First-principles data

AgF2 (Cmce) by r²SCAN+rVV10 => mean spins with what they induce (Ag) 0.80 μB
Sr2MnTaO6 (C2/m) by r²SCAN+U (remark: Some of its fitted couplings may be false, so none of these values can be relied on) => mean spins with what they induce (Mn) 4 μB
Fe-langasite Sr3Fe3TaSi2O14 by r²SCAN+U => mean spins with what they induce (Fe) 5 μB
GdAg6O8Cl (Fm-3m) by r²SCAN => mean spins with what they induce (Gd) 6.42 μB
SrGaOsO5 (C2/c) by r²SCAN => mean spins with what they induce (Os) 2.51 μB
TaFeSi (P-62m) by r²SCAN => mean spins with what they induce (Fe) 1.97 μB
SrYNiO4 (I4mm) by r²SCAN => mean spins with what they induce (Ni) 1 μB
SrCa2IrO6 (P21/c) by r²SCAN => mean spins with what they induce (Ir) 2.89 μB
NaNi2P3O10 (P21/m) by r²SCAN+U => mean spins with what they induce (Ni) 2 μB
KMoO(PO4)Cl (P4/nmm) by r²SCAN+U => mean spins with what they induce (Mo) 1 μB
LaRhBi2 (P4/nmm) by r²SCAN => mean spins with what they induce (Rh) 0.49 μB
FrCr3Se3 (P63/m) by r²SCAN => mean spins with what they induce (Cr) 3.51 μB
VCo5 (Cmmm) by r²SCAN => mean spins with what they induce (V) 1.36 μB
Pt(HF2)F4 (C2/m) by r²SCAN+rVV10 => mean spins with what they induce (Pt) 1 μB
Cs2CaMnI6 (P-3m1) by r²SCAN+U+rVV10 => mean spins with what they induce (Mn) 5 μB
CdI2-type CoBr2 by r²SCAN+U+rVV10 => mean spins with what they induce (Co) 3 μB
YMg2Co (Cmcm) by r²SCAN => mean spins with what they induce (Co) 0.91 μB
Fr2LiMoF6 (Fm-3m) by r²SCAN+U => mean spins with what they induce (Mo) 3 μB
La4Sn2As (I-42d) by r²SCAN => mean spins with what they induce (La) 0.18 μB
EuAu2In4 (Pnma) by r²SCAN+U => mean spins with what they induce (Eu) 7.1 μB
CrV2O5 (Cc) by r²SCAN+U => mean spins with what they induce (Cr) 3 μB
NiF3 (C2/m) by r²SCAN+U+rVV10 => mean spins with what they induce (Ni) 1 μB
Ca2ZrVO6 (C2/m) by r²SCAN+U => mean spins with what they induce (V) 1 μB
GdHICl (P63mc) by r²SCAN+rVV10 => mean spins with what they induce (Gd) 7 μB